DFT results

- Cr₂IrC in P6₃/mmc, 193Ir Mössbauer parameters: DFT-r2SCAN Ir isomer shift δ (vs. Ir metal) 0.61 mm/s
- KY₂Ti₂O₅S₂ in P4/mmm: DFT-r2SCAN K0 80 GPa
- cubic gold(100)/cubic platinum diphosphide (100) stack: r2SCAN+rVV10 (remark: this method failed a lab check: work of separation) work of separation W_sep 2.35 J/m^2
- Pd₈Ga₂Al in C2/m: DFT-r2SCAN optical reflectivity R at 450 nm 53 %, optical reflectivity R at 550 nm 57 %, optical reflectivity R at 633 nm 60 %, optical reflectivity R at 650 nm 60 %